{"compound": "BaMg2N2", "space_group": "P-3m1", "method": "r2SCAN shifted to the HSE06 gap", "ordinary index n_o at 589 nm (E ⊥ c)": 2.61, "index of refraction along c at a wavelength of 589 nm": 2.78}
{"compound": "Hf4C3P", "space_group": "R-3m, no. 166", "method": "r2SCAN", "absorption cross section per unit volume of a small sphere in water from 400 to 700 nm [μm²/μm³]": 14, "absorption cross section per unit volume of a small sphere in water from 700 to 1350 nm [μm²/μm³]": 6.7}
{"compound": "SrCaSb4", "space_group": "P-1", "method": "r2SCAN", "lowest optical phonon frequency at Γ (imaginary shown as negative) [cm^-1]": 44.82}
{"compound": "Ti3MoIr", "space_group": "Cmcm", "method": "r2SCAN", "elastic modulus c11 [GPa]": 299, "elastic modulus c12 [GPa]": 112, "elastic modulus c13 [GPa]": 156, "elastic modulus c22 [GPa]": 269, "elastic modulus c23 [GPa]": 111, "elastic modulus c33 [GPa]": 299}